| Crystal | Symmetry | Functional | Unit-cell volume (hexagonal axes) [Å³] | Number of formula units Z | Volume per atom [Å³] |
|---|---|---|---|---|---|
| Ag3AuSe2 | R32 | LDA | 369.2 | 3 | 20.51 |